tetragonal K2TeCl4I2 in I4/mmm, #139; PBEsol; unit cell volume (18 atoms): 598.4 Å³